DFT results

η2-CuAl (010)
functional: RPBE
remark: on (010), nearest to Al, at a higher saddle than the lowest, with the bond at 1.18 Å
E_TS for N2 dissociation in RPBE: 1.34 eV